Computed values

formula  symmetry  functional  magnetic moment per formula unit [μB]
MnVSb2  P-3m1  AM05  4.14